formula, space group, functional, result
Te2V, No. 164, rVV10, unit cell volume 79.72 Å³; number of atoms in the cell 3; volume per atom 26.57 Å³
Li2HgSnS2Te2, C2, PBEsol, unit cell volume 431.7 Å³; number of atoms in the cell 16
CoGe2Ir3, No. 187, PET-OMat-S (machine-learned potential), unit cell volume 84.39 Å³; number of formula units Z 1
Sc6Bi3Te2S, C2/m, HSE06, unit cell volume 589.7 Å³; number of atoms in the cell 24; volume per atom 24.57 Å³
pyrite-type CdSe2, -, r²SCANh, unit cell volume 296.0 Å³; number of formula units Z 4; volume per atom 24.67 Å³
Cl4Cs2Mg, No. 139, HSE06, unit cell volume 446.6 Å³; number of atoms in the cell 14; volume per atom 31.90 Å³
MgS2, Pnnm, r2SCAN, unit cell volume (Z = 2) 116.9 Å³
C2Nb2Zr, No. 166, r2SCAN, "unit cell volume (hexagonal axes, 15 atoms) 205.7 Å³"
ZrZn3, Fm-3m, r2SCAN, unit cell volume (Z = 4) 255.2 Å³
MoPt4, No. 87, MACE-MPA-0 (machine-learned potential), unit cell volume (10 atoms) 154.5 Å³
CaIn5O8, No. 166, r2SCAN, "unit cell volume (hexagonal axes, Z = 3) 590.5 Å³; volume per atom 14.06 Å³"
BiSnI2, R-3m, r²SCAN+rVV10, unit cell volume (hexagonal axes) 1901 Å³; number of atoms in the cell 48
cubic perovskite CaSnO3, Pm-3m, r2SCAN, unit cell volume (Z = 1) 65.06 Å³
Co4GaSn3, No. 47, PBEsol, unit cell volume 113.1 Å³; number of atoms in the cell 8
BSn3Ta5, No. 193, r2SCAN, unit cell volume (Z = 2) 314.2 Å³
Ga2O9Sb4, No. 114, r²SCAN+rVV10, unit cell volume 397.8 Å³; number of atoms in the cell 30
Al4Be2Co, No. 63, r2SCAN, unit cell volume 357.0 Å³; number of atoms in the cell 28
InLaS2, No. 166, WC, unit cell volume (hexagonal axes) 333.6 Å³; number of atoms in the cell 12
RuB3, P-6m2, r2SCAN, unit cell volume 32.88 Å³; number of atoms in the cell 4; volume per atom 8.220 Å³
Ba4N2S, No. 227, PBEsol+D3(BJ), unit cell volume 1644 Å³; number of atoms in the cell 56
FeLa3N4, No. 47, r2SCAN, unit cell volume (Z = 1) 126.7 Å³
Cu2HfS3, P21/m, HSE06, unit cell volume 235.6 Å³; number of atoms in the cell 12
BiHfMg, No. 129, SG4, unit cell volume (Z = 2) 140.4 Å³; volume per atom 23.40 Å³
Ba9Ca3Fe8La4O30, No. 1, r²SCAN+U, unit cell volume 826.2 Å³; number of formula units Z 1
Mn3Ge, P63/mmc, PBEsol, unit cell volume (Z = 2) 92.00 Å³
Al16Fe3Zr4, No. 123, r2SCAN, unit cell volume 373.8 Å³; number of atoms in the cell 23; volume per atom 16.25 Å³
Al4NiPtRu2, No. 99, r2SCAN, unit cell volume (Z = 1) 105.4 Å³
H5Na2Ta, No. 166, r2SCAN, "unit cell volume (hexagonal axes, Z = 3) 238.1 Å³"
AlGa2O6Sc, No. 123, MACE-MPA-0 (machine-learned potential), unit cell volume (Z = 1) 120.8 Å³
MoO8SiY2, No. 82, r2SCAN, unit cell volume 278.6 Å³; number of atoms in the cell 24
Bi2O8SbV, No. 82, PBEsol, unit cell volume (24 atoms) 314.5 Å³
AlBiCa, No. 139, r²SCAN+rVV10, unit cell volume 318.1 Å³; number of formula units Z 4; volume per atom 26.51 Å³